DFT results

Calculations on a film of LiZn(100) on AlGaN2(010) [wurtzite (10-10)] with r2SCAN+rVV10 (remark: this method failed a lab check: work of separation) yield a work of interfacial separation of 1.59 J/m2.
With r2SCAN+rVV10, we obtain for BaS2F10 (space group C2/c) a minimum S–F interatomic distance of 1.59 Å and a minimum Ba–F interatomic distance of 2.61 Å.
With r2SCAN meta-GGA, we obtain for rhombohedral ZrSb(PO4)3 (space group R3c) a minimum P–O interatomic distance of 1.50 Å, a minimum Sb–O interatomic distance of 1.95 Å and a minimum Zr–O interatomic distance of 2.05 Å.
With r2SCAN meta-GGA, we obtain for a dilute Sb dopant in C54 titanium digermanide (space group Fddd) (remark: it replaces Ge; with a chemical potential of 0.0 eV for the replaced atom) a heat of solution with respect to the pure elemental solute of 0.49 eV.
With r2SCAN+U+rVV10, we obtain for tetragonal NaMnInCl6 (space group P4_2nm) a main component Vzz of the EFG tensor at Na of 0.079 ×10²¹ V/m², a ηQ(Na) of 0.74, an absolute value of eQV_zz/h at the sodium nucleus of 0.200 MHz, a Na NQR frequency ν_NQR (highest line) of 0.109 MHz, a main component Vzz of the EFG tensor at Mn of 0.90 ×10²¹ V/m² and a ηQ(Mn) of 0.70.
With r2SCAN meta-GGA, we obtain for orthorhombic Ni3Rh2 (space group Immm) a real dielectric function ε1(633 nm) of -17 and an imaginary part of the dielectric function at 633 nm of 31.
Calculations on the (100) surface of BaSrCuO3 (space group C2/m) (ending in BaSrO2 over Cu2O2) with r2SCAN meta-GGA yield a local magnetic moment of the topmost Cu atoms of 0.41 μ_B.
Calculations on La4YGa5 (space group P4/mmm) with r2SCAN meta-GGA yield an unscreened free-carrier plasma energy ħω_p of 3.40 eV, a lowest bare plasma energy over all polarisations of 2.73 eV, an energy of the lowest plasmon mode of 12.67 eV, a Q_LSP (−ε′/ε″) at 633 nm of 0.23, a solar energy absorption of an opaque layer of 38 % and a luminous transmittance of a 10 nm thick film of 18 %.
With r2SCAN meta-GGA, we obtain for substitutional N on the S site paired with substitutional Ta on the W site (N_S–Ta_W) in tungstenite (tungsten disulfide) (space group P6_3/mmc) an Eb (N_S^0 + Ta_W^- → (N_S–Ta_W)^-, > 0 is attractive) of -0.03 eV and an Eb (N_S^- + Ta_W^- → (N_S–Ta_W)^2-, > 0 is attractive) of -0.55 eV.
With r2SCAN meta-GGA, we obtain for a (001) slab of tetragonal K2Cu2TiTe4 (space group P4_2/mcm) a surface energy per unit area of 0.25 J/m2.
Calculations on orthorhombic K4Cu3MgF12 (space group Cmmm) with r2SCAN+U yield a main component Vzz of the EFG tensor at K of 0.48 ×10²¹ V/m², a ηQ(K) of 0.28, an absolute value of eQV_zz/h at the potassium nucleus of 0.707 MHz, a K NQR frequency ν_NQR (highest line) of 0.358 MHz, a main component Vzz of the EFG tensor at Mg of 0.77 ×10²¹ V/m² and a ηQ(Mg) of 0.61.
Calculations on orthorhombic Ti2RuPt5 (space group Pbam) with r2SCAN meta-GGA yield a main component Vzz of the EFG tensor at Ti of -0.35 ×10²¹ V/m², a ηQ(Ti) of 0.23, an absolute value of eQV_zz/h at the titanium nucleus of 2.08 MHz, a Ti NQR frequency ν_NQR (highest line) of 0.442 MHz and a main component Vzz of the EFG tensor at Ru of -3.89 ×10²¹ V/m².